Simulation summary

1. GeSnO<sub>4</sub> (Pmn2<sub>1</sub>): DFT (LDA) volume of the conventional unit cell 126.5 Å³, number of formula units Z 2, volume per atom 10.54 Å³
2. AlAsO4 (I41/amd): r²SCAN+D3(BJ) unit cell volume (24 atoms) 233.6 Å³
3. GaAlAs<sub>2</sub> (P3m1): PET-OMat-S (machine-learned potential) conventional cell volume 94.68 Å³, number of formula units Z 1
4. HfSnTe2Se2 (C2): PW91 unit cell volume 453.0 Å³, number of formula units Z 2, volume per atom 37.75 Å³
5. Sc3Ir2Ag3 (P-62m): MS-B86bl unit cell volume 148.2 Å³, number of atoms in the cell 8
6. LaAlO<sub>3</sub> (P6<sub>3</sub>/mmc): DFT (PBE) unit-cell volume 137.7 Å³, number of atoms in the cell 10
7. K2Sn(BO3)2 (R-3m): DFT (r2SCAN) volume of the unit cell (hexagonal axes, Z = 3) 412.5 Å³, volume per atom 12.50 Å³
8. CaNiGe<sub>3</sub> (Pm-3n): DFT (r2SCAN) conventional cell volume (40 atoms) 701.6 Å³
9. Mn<sub>13</sub>(As<sub>6</sub>O<sub>12</sub>)<sub>2</sub>(OH)<sub>14</sub> (P-1): r²SCAN+U+rVV10 volume of the unit cell (77 atoms) 1073 Å³
10. CaPt<sub>2</sub>Al<sub>2</sub> (I4/mmm): DFT (r2SCAN) unit cell volume (10 atoms) 186.2 Å³, volume per atom 18.62 Å³
11. Pt3Ni (R-3m): MEAM (force field) unit-cell volume (hexagonal axes) 169.9 Å³, number of atoms in the cell 12
12. WAl8 (I4/mmm): EAM (force field) (remark: doubtful: it relaxed to a cell whose proportions differ from the given one's by over 8%) unit cell volume 298.9 Å³, number of atoms in the cell 18
13. Y3Zn2Al (P4/mmm): DFT (r2SCAN) conventional cell volume (Z = 1) 137.4 Å³
14. InO (Immm): MS-PBEl unit cell volume (8 atoms) 149.1 Å³
15. Hf<sub>2</sub>ZrLiN (P4/mmm): DFT (PBEsol) conventional cell volume (5 atoms) 85.40 Å³
16. ordered MgSnS<sub>0.5</sub>Te<sub>1.5</sub> (P4mm): DFT (PBEsol) unit cell volume (8 atoms) 215.5 Å³, volume per atom 26.94 Å³